[vdW-DF2] 1T-tantalum(IV) sulfide, I_S, I doping level: 5.56%: density of states within about 0.4 eV of the Fermi level = 0.399 states/eV per atom
[r²SCAN] IrK3F6 [P21/c], 193Ir Mössbauer effect: isomer shift against Ir metal (Ir) = -3.10 mm/s
[HSE06] OsK2Cs2O4 [C2/m], (010) surface plane, 6.4 Å thick film: surface electron affinity = 0.9 eV
[r²SCAN+U] CrBa2O4 [P21/c], (001) surface plane, outermost layer Ba, subsurface O, pattern: 2 of 2 that end so: filled surface states above valence top = 0.12 eV, tensile surface stress averaged over directions = 0.5 N/m
[r²SCAN+U shifted to the HSE06 gap] Mo3NaO8 [C2/m]: refractive index at long wavelengths = 2.13, electronic permittivity = 4.55, refractive index at 589 nm = 2.32, birefringence at long wavelengths = 0.049, birefringence at 589 nm = 0.164, onset of direct absorption at 1 per μm = 2.60 eV
[r²SCAN+rVV10] La6Ge2PS3 [C2/m], V_Ge[0], Ge-rich: formation energy = 2.4 eV
[r²SCAN] Sr4As2O [I4/mmm]: bulk modulus = 51 GPa
[r²SCAN] TiGeO3 [R-3]: magnetic moment = 0.0 μB/atom
[r²SCAN] Pd5Al6 [Immm]: plasma frequency = 5.51 eV, rms Fermi velocity = 7.50 ×10⁵ m/s, resistivity times mean free path = 12.9 ×10⁻¹⁶ Ω m², lowest plasma frequency = 4.79 eV, highest plasma frequency = 5.97 eV, resistivity times mean free path along best axis = 11.1 ×10⁻¹⁶ Ω m²
[r²SCAN] Cu2Ca2AsP [P-6m2]: elastic constant (C11) = 188 GPa, elastic constant (C12) = 50.1 GPa, elastic constant (C13) = 34.0 GPa, elastic constant (C33) = 101 GPa, elastic constant (C44) = 41.9 GPa
[RPA+ on HSE06's orbitals] anatase titania, V_Ti-mediated Y_Ti diffusion, charge state -5 (remark: The guest and the vacancy have formal charges of one sign, so they may repel, and be kept together only by the definition; this method missed its lab check): migration barrier (along [0 1 0]) = 2.10 eV
[r²SCAN] ZnMgSrF6 [P-31c]: mean Bader charge (Sr) = 1.76 e, mean Bader charge (Mg) = 1.79 e, mean Bader charge (Zn) = 1.51 e, mean Bader charge (F) = -0.84 e
[PBEsol] Mo6Ta4TiZr [C2/m]: lowest optical phonon at the zone centre (negative if imaginary) = 108.2 cm⁻¹
[PBEsol] HfCoP [P-6m2] (remark: without LO-TO splitting): highest zone-center phonon = 431 cm-1
[r²SCAN] Al2CaSiN4 [Pmn21] (remark: without LO-TO splitting): highest zone-center phonon = 921 cm-1
[r²SCAN] europium digermanide [Cmmm]: width of hyperbolic range = 0.00 eV, mean interband ε2 from 800 to 2500 nm = 46
[r²SCAN] Al9Mg2La [R-3m], (0001) surface plane, outermost layer half a layer of Al, subsurface Mg: work function = 4.0 eV
[PBEsol] Na3Cl2Br [P-3m1]: static dielectric constant = 6
[HSE06] Ga2AgPt2 [P-3m1]: volume = 17 Å³/atom
[HSE06] AgCrI4 [C2/m]: sizes of the largest moments within atomic spheres (Cr) = 3.25 μB, sizes of the largest moments within atomic spheres (I) = 0.11 μB
[r²SCAN] CuLa2SiN4 [P-1]: density = 5.79 g/cm³, energy above competing phases = 142 meV/atom, cohesive energy = 5.56 eV/atom, states at Fermi level = 0.08 per eV per atom
[r²SCAN] PtNiCo [P21/m]: nearest neighbours (Ni–Ni) = 2.45 Å, nearest neighbours (Co–Ni) = 2.52 Å, nearest neighbours (Ni–Pt) = 2.53 Å
[PET-OMat-S (machine-learned potential)] Al2Ni3PdTi2 [P-4m2]: formation energy = -0.6 eV/atom
[r²SCAN] SnAg6Ca12 [Im-3]: mean Bader charge (Ca) = 1.22 e, mean Bader charge (Ag) = -1.92 e, mean Bader charge (Sn) = -2.98 e